Q: What does r2SCAN with HSE06 band edges give for a palladium self-interstitial (Pd_i) in Ta2Pd3Se8 in Pbam (remark: further charges may be stable)?
A: The trap level Et − Ev (+/0) is 0.21 eV and the trap depth Ec − Et (+/0) is 1.02 eV.

Task: estimate the r2SCAN meta-GGA result for K2PdHgH6 in Fm-3m.
Answer: volume per atom 14 Å^3/atom

Q: What does r2SCAN meta-GGA give for BaSrCaWO6 in F-43m?
A: The DOS effective mass md* of the conduction band is 2.5 m0, the Nc at 300 K is 9.9e+19 cm^-3, the energy separation to the next conduction band is 0.78 eV, the effective mass of a hole (m*h) is 2.4 m0, the effective hole mass for density of states calculations is 7.3 m0 and the effective density of states in the valence band at 300 K is 4.9e+20 cm^-3.

Task: estimate the r2SCAN meta-GGA result for MgZr3Co8 in R3m.
Answer: elastic stiffness constant C11 225 GPa, elastic stiffness constant C12 132 GPa, elastic stiffness constant C13 99.6 GPa, elastic stiffness constant C33 243 GPa, elastic stiffness constant C44 33.2 GPa and elastic stiffness constant C14 -20.4 GPa

Q: What does r2SCAN meta-GGA give for Sc5GaSb3 in Pnma?
A: The NN Sc–Ga separation is 2.75 Å and the NN Sc–Sb separation is 2.92 Å.

Q: What does r2SCAN+rVV10 shifted to the HSE06 gap give for K2CeSb2S6 in C2/m?
A: The refractive index n (λ → ∞) is 2.66, the ε∞ is 7.05, the 589 nm refractive index is 3.19, the long-wavelength Δn is 0.487, the Δn(589 nm) is 1.049 and the optical absorption edge at 1 μm⁻¹ (direct transitions only) is 1.87 eV.

Q: What does r2SCAN meta-GGA give for a-Cu10Ta19Zr71 (remark: a learned potential made the glass; some cells are partly ordered; not converged)?
A: The Seebeck coefficient (300 K) is 2.8 μV/K.

Q: What does r2SCAN meta-GGA give for Ti7Pd11In2 in P4/mmm?
A: The D_calc is 9.03 g/cm3, the energy relative to competing phases is 31 meV/atom, the energy of cohesion is 4.71 eV atom⁻¹ and the total DOS at the Fermi energy is 0.66 per eV per atom.

Q: What does r2SCAN meta-GGA give for the 119Sn Mössbauer spectrum of Sr2Ni4Sn3Ge in P-4m2?
A: The mean IS (vs. CaSnO3 or SnO2) is 1.81 mm/s.

Task: estimate the r2SCAN+rVV10 result for C12H17PS3 in P21.
Answer: ⟨q_Bader⟩(C) -0.21 e, ⟨q_Bader⟩(H) 0.06 e, ⟨q_Bader⟩(P) 2.60 e and ⟨q_Bader⟩(S) -0.39 e

Q: What does MS0 give for CrFeNi8 in P4/m (1 + 1 superlattice) (remark: doubtful: it includes the strain energy of another functional's geometry)?
A: The heat of formation is 0.0 eV atom⁻¹.

Q: What does PET-OMAD-S (machine-learned potential) give for SrAs2S4 in P1?
A: The heat of formation is -0.7 eV atom⁻¹.

Task: estimate the r2SCAN+rVV10 result for the Pd(111)/MgWO4(010) interface (remark: this method failed a lab check: work of separation).
Answer: separation work 0.871 J m-2

Task: estimate the r2SCAN meta-GGA result for Cu2InO4 in I4_1/a.
Answer: calculated aV (lowest direct gap) 1.18 eV, volume dependence of the magnetic moment, ∂ln m/∂ln V 0.27 and bulk modulus −V(∂P/∂V) 175 GPa

Task: estimate the r2SCAN+rVV10 result for CaSnSe2 in P4/mmm.
Answer: reflectance at 450 nm 47 %, reflectance at 550 nm 49 %, reflectance at 633 nm 47 % and reflectance at 650 nm 47 %

Task: estimate the r2SCAN meta-GGA result for Pd6AgZn in P4/mmm.
Answer: palladium 4d occupation number per atom 9.4, normalized first moment of the occupied Pd 4d projected density of states about EF -2.47 eV, silver 4d occupation number per atom 9.8, normalized first moment of the occupied Ag 4d projected density of states about EF -4.41 eV, zinc 3d occupation number per atom 10 and normalized first moment of the occupied Zn 3d projected density of states about EF -7.00 eV